C₄H₆CaN₆O₈P₂ (space group P2₁/c) by r2SCAN+rVV10 → nearest-neighbour N–H distance 1.02 Å, nearest-neighbour C–O distance 1.23 Å, nearest-neighbour P–O distance 1.48 Å, nearest-neighbour Ca–O distance 2.27 Å